Simulation summary

DFT-r2SCAN predicts that Mg3RhSn2 in Immm has a volume of the unit cell (12 atoms) of 247.7 Å³ and a volume per atom of 20.64 Å³.
GAM gives In4AlP4Sb in Imm2 a unit-cell volume of 539.7 Å³, a number of formula units Z of 2 and a volume per atom of 26.98 Å³.
PET-MAD (a learned potential that was trained on r2SCAN), at its own relaxed structure and not DFT's gives orthorhombic PdS2 a unit cell volume (Z = 4) of 241.9 Å³.
DFT-PBEsol predicts that AlSb in P4_2/mnm has a cell volume V (Z = 4) of 247.1 Å³.
DFT-PBE gives AlIn3N4 in P-43m a conventional cell volume of 116.2 Å³ and a number of formula units Z of 1.
DFT-PBE predicts that LiInO2 in I41/amd has a cell volume (Z = 4) of 180.9 Å³.
DFT-PBEsol gives SnSi5Ge6 in C2 a unit cell volume of 535.0 Å³, a number of formula units Z of 2 and a volume per atom of 22.29 Å³.
DFT-PBE predicts that rocksalt InN has a volume of the unit cell of 106.1 Å³, a number of atoms in the cell of 8 and a volume per atom of 13.26 Å³.